1. HgCd2Mg2SeTe4 in C2, no. 5: r2SCAN meta-GGA average bond length from Cd to its 4 closest atoms 2.799 Å, average bond length from Mg to its 4 closest atoms 2.741 Å